{"compound": "La2Ag2ZnCd", "space_group": "P-3m1", "method": "HSE06", "remark": "doubtful: it includes the strain energy of another functional's geometry", "formation energy per atom [eV atom⁻¹]": -0.34}
{"compound": "Y5ZnSn3", "space_group": "P6_3/mcm", "method": "r2SCAN", "formation energy per atom [eV atom⁻¹]": -0.78}
{"compound": "BaAuIn4", "space_group": "Cmcm", "method": "r2SCAN", "formation energy per atom [eV atom⁻¹]": -0.49}
{"compound": "Ga2AlInAs2Sb2", "space_group": "C2/m", "method": "PET-OMAD-S (machine-learned potential)", "formation energy per atom [eV atom⁻¹]": -0.03}
{"compound": "CaMg2Bi2", "space_group": "P-3m1", "method": "r2SCAN+rVV10", "formation energy per atom [eV atom⁻¹]": -0.70}
{"compound": "YRh2PtB", "space_group": "P4/mmm", "method": "r2SCAN", "formation energy per atom [eV atom⁻¹]": -0.90}
{"compound": "Na2CdGe2Se6", "space_group": "Cc", "method": "r2SCAN+rVV10", "formation energy per atom [eV atom⁻¹]": -0.71}
{"compound": "Cs2SeS2", "space_group": "Cmc2_1", "method": "LDA", "remark": "doubtful: it includes the strain energy of another functional's geometry", "formation energy per atom [eV atom⁻¹]": -1.01}
{"compound": "InCrO2", "space_group": "C2/m", "method": "r2SCAN", "formation energy per atom [eV atom⁻¹]": -1.88}
{"compound": "CuSc6Se3S2", "space_group": "C2/m", "method": "r2SCAN", "formation energy per atom [eV atom⁻¹]": -1.66}
{"compound": "Mg3Zr12N16", "space_group": "R-3m", "method": "r2SCAN", "formation energy per atom [eV atom⁻¹]": -1.58}
{"compound": "PrEuCuS3", "space_group": "Pnma", "method": "r2SCAN", "formation energy per atom [eV atom⁻¹]": -1.91}